Within CHGNet 0.3.0+D3(BJ) (machine-learned potential), CdI2-type I2Mg is found to have a volume of the unit cell (Z = 1) of 99.48 Å³ and a volume per atom of 33.16 Å³.

AgCsMgSe2 in #67 was studied in vdW-DF-cx, where its unit-cell volume (20 atoms) equals 584.1 Å³.

Ba2Pt in #166 was studied in r2SCAN+rVV10, where its unit cell volume (hexagonal axes, 9 atoms) equals 399.7 Å³ and its volume per atom equals 44.41 Å³.

Within GGA-PBEsol, F6LiNaSn in #149 is found to have a volume of the conventional unit cell (Z = 1) of 110.4 Å³ and a volume per atom of 12.26 Å³.

Within HSE, B3Ni2 in #194 is found to have a unit cell volume of 81.90 Å³ and a number of formula units Z of 2.

Within GGA-PBEsol, AsBi3Nb3Ta in #25 is found to have a conventional cell volume (8 atoms) of 169.0 Å³ and a volume per atom of 21.13 Å³.

Within r²SCAN, Ca2Au9Bi in R-3m is found to have a cell volume V (hexagonal axes, 36 atoms) of 752.0 Å³.

Within r²SCAN, CuF6Mn in #2 is found to have a unit-cell volume (8 atoms) of 91.52 Å³ and a volume per atom of 11.44 Å³.

Within PET-OMAD-S (machine-learned potential), Al2GaP2Sb in #44 is found to have a cell volume of 274.6 Å³, a number of atoms in the cell of 12 and a volume per atom of 22.89 Å³.

Within r²SCAN, m-LaO4V is found to have a cell volume V (24 atoms) of 334.1 Å³ and a volume per atom of 13.92 Å³.

Within r²SCAN, Ba2BiSn in #123 is found to have a volume of the conventional unit cell of 151.5 Å³, a number of atoms in the cell of 4 and a volume per atom of 37.88 Å³.

Al5In2N7 in #119 was studied in GGA-PBEsol, where its unit-cell volume (Z = 2) equals 329.1 Å³.

Within HSE, PbAl2S4 in P4/nbm is found to have a unit cell volume of 325.5 Å³ and a number of atoms in the cell of 14.

GeP4Rb2Zn3 in #21 was studied in r2SCAN+rVV10, where its cell volume V (Z = 2) equals 449.8 Å³ and its volume per atom equals 22.49 Å³.

Within GGA-PBEsol, Ir2LaTa2 in #69 is found to have a volume of the unit cell (Z = 4) of 415.5 Å³.

CdS2Sn in #12 was studied in GGA-PBEsol, where its unit-cell volume (16 atoms) equals 347.1 Å³.

Within GGA-PBE, K3ZnH5 in I4/mcm is found to have a cell volume of 643.0 Å³ and a number of formula units Z of 4.

Within r²SCAN, Si2N2O in Cmc21 is found to have a volume of the unit cell of 237.4 Å³ and a number of atoms in the cell of 20.

Within r²SCAN, B1 CaS is found to have a volume of the unit cell of 185.6 Å³ and a number of atoms in the cell of 8.

Pt3Se4Te2 in #156 was studied in PBE+D3(BJ), where its unit cell volume (9 atoms) equals 190.0 Å³.

Cl2Fr4O in #139 was studied in r2SCAN+D4, where its volume of the unit cell equals 606.2 Å³ and its number of formula units Z equals 2.

Within GGA-PBEsol, Be4OSe3 in #38 is found to have a cell volume V of 234.1 Å³ and a number of atoms in the cell of 16.

Within GGA-PBEsol, AlLi2S4Tl in #5 is found to have a cell volume V of 344.3 Å³ and a number of atoms in the cell of 16.

Within GGA-PBEsol, ullmannite-type BiIrS is found to have a conventional cell volume (Z = 4) of 230.7 Å³.

CGeNbSn in #25 was studied in optB88-vdW, where its conventional cell volume equals 85.19 Å³ and its number of atoms in the cell equals 4.

body-centered cubic W was studied in GGA-PBE, where its volume of the unit cell equals 32.22 Å³ and its number of atoms in the cell equals 2.

Within GGA-PBE, As4Ba4MgZn in #23 is found to have a volume of the conventional unit cell of 641.5 Å³, a number of atoms in the cell of 20 and a volume per atom of 32.08 Å³.

Within GGA-PBEsol, CuAlAs2P2 in C2 is found to have a volume of the unit cell of 223.1 Å³ and a number of atoms in the cell of 12.

ZrNiAgSi2 in I-4m2 was studied in GGA-PBEsol, where its cell volume equals 149.4 Å³ and its number of formula units Z equals 2.

Within GGA-PBEsol, CuAu-ordered AsGa2P in #115 is found to have a unit-cell volume of 85.32 Å³ and a number of atoms in the cell of 4.

Within HSE, CoZn13 in #12 is found to have a unit cell volume of 402.6 Å³, a number of atoms in the cell of 28 and a volume per atom of 14.38 Å³.

Within MS1, Mg3N2 in R-3c is found to have a volume of the conventional unit cell (hexagonal axes) of 359.8 Å³, a number of atoms in the cell of 30 and a volume per atom of 11.99 Å³.